DFT results

Q: What does DFT-PBEsol give for zinc tantalate in C2, monoclinic?
A: The theoretical energy gap is 3.81 eV.
In the lab, ZnTa2O6 (Pbcn) shows a band gap of 4.36 eV.

Task: estimate the DFT-r2SCAN result for Hf3GaN2 in P63/mmc, hexagonal.
Answer: abs. cross section per particle volume (small sphere in water, 400–700 nm) 15 μm²/μm³ and abs. cross section per particle volume (small sphere in water, 700–1350 nm) 4.2 μm²/μm³

Task: estimate the r2SCAN with spin–orbit coupling result for Si19Te8 in R3c, rhombohedral.
Answer: valence-band spin-splitting energy 15 meV, valence-band spin-splitting coefficient α 0.20 eV Å, conduction-band spin splitting Δc 0.00 meV and CB spin-splitting coefficient α 0.12 eV Å

Task: estimate the DFT-r2SCAN result for MnLiRb2H6 in P-3m1, trigonal.
Answer: Vzz(Rb) 3.73 ×10²¹ V/m², EFG asymmetry (Rb) 0.00, abs(CQ) for Rb 12.0 MHz, maximum rubidium nuclear quadrupole resonance (NQR) frequency 6.01 MHz, Vzz(Li) -0.33 ×10²¹ V/m² and EFG asymmetry (Li) 0.00